Computed values

BaCa2In6O12 (P-6), electrons
functional: r2SCAN+SOC
Seebeck coefficient at 900 K and a carrier concentration of 1e+18 cm⁻³: -473 uV/K
Seebeck coefficient at 900 K and a carrier concentration of 1e+19 cm⁻³: -278 uV/K
Seebeck coefficient at 900 K and a carrier concentration of 1e+20 cm⁻³: -111 uV/K